Calculated properties

r²SCAN+rVV10 predicts that cubic Cl3 Ge1 La3 (space group I4_132, no. 214) has a total magnetic moment per formula unit of 0.00 μB.